Simulation summary

Task: estimate the PBEsol+DMFT result for cubic AgRuP (F-43m, #216).
Answer: electronic heat capacity coefficient γ 4.260 mJ/(mol K²)